Computed values

* YHSe [No. 187], n-type carriers: r²SCAN+SOC maximum power factor per unit relaxation time (PF/τ) at 300 K 8.3 ×10¹⁰ W/(m K² s), maximum power factor per unit relaxation time (PF/τ) at 600 K 42 ×10¹⁰ W/(m K² s), maximum power factor per unit relaxation time (PF/τ) at 900 K 87 ×10¹⁰ W/(m K² s)
* V2RuPt [No. 65]: r²SCAN V/N 13.8 Å3/atom
* PbSe (111)/hexagonal MoS2 (0001) interface: r²SCAN+rVV10 ideal work of separation (W_sep) 0.282 J/m², d_min (film–substrate) 3.23 Å, interface dipole potential -0.696 eV
* α-Hg2MoO4, valence-band holes: HSE06+SOC absolute Seebeck coefficient S(T = 300 K) at doping level N = 1e+18 cm⁻³ 511 uV/K, absolute Seebeck coefficient S(T = 300 K) at doping level N = 1e+19 cm⁻³ 316 uV/K, absolute Seebeck coefficient S(T = 300 K) at doping level N = 1e+20 cm⁻³ 148 uV/K, absolute Seebeck coefficient S(T = 300 K) at doping level N = 1e+21 cm⁻³ 70 uV/K
* Mo6SiAs [No. 200]: PBEsol bulk elastic modulus 262 GPa
* Gd6IrO12 [R-3]: r²SCAN mean atoms-in-molecules (AIM) basin volume for Gd 14.6 Å^3, mean atoms-in-molecules (AIM) basin volume for Ir 11.0 Å^3, mean atoms-in-molecules (AIM) basin volume for O 14.1 Å^3
* amorphous P0.7Sc0.3O2.2 on GaN: r²SCAN with hybrid band edges (remark: a learned potential made the glass; this method failed a lab check: barrier for electrons) electron injection barrier 4.62 eV
* huttonite (ThSiO4): r²SCAN hole mass along the b-axis 1.1 m_0, effective mass of holes at 17° to the bc-plane normal 5.1 m_0, mh at 17° to [001] 5.9 m_0
* C26H24N6O8 [No. 2]: r²SCAN+rVV10 effective mass mn* for electrons 7° away from the a axis 2.5 m_0, conduction-band effective mass 10° off the ac-plane normal 6.8 m_0
* TmAcNpO6 [No. 163]: r²SCAN electron effective mass m* 32.00 m_0
* Ba2NiGe [No. 160], on the lattice of Ba2PdGe: HSE12 density of states within about 0.2 eV of the Fermi energy 0.396 states/eV per atom, avg. Fermi velocity vF 3.927 10⁵ m/s
* LaAuGa2 [No. 63]: r²SCAN shear modulus 41.5 GPa, Young's modulus of elasticity 108 GPa, ν 0.30, ρ_calc 8.94 g cm⁻³, bulk modulus B 87.5 GPa, universal anisotropy index A^U 0.33
* SrSiV2O8 [P-3], (10-10) surface, 9.2 Å film: r²SCAN E_surf 0.81 J/m²
* LaFe12 [I4/mmm]: r²SCAN density of states at the Fermi level 0.65 per eV per atom
* Fe3WB4 [No. 7]: r²SCAN density of states within about 0.4 eV of the Fermi energy 0.457 states/eV per atom, spin polarization near the Fermi level -22.16 %, largest local magnetic moment (spin contribution) 2.252 μ_B, WB–FeB mixing energy (I41/amd endmembers as reference) 59.79 meV per atom
* V5Mn4Rh [No. 123]: r²SCAN calculated band gap 0.00 eV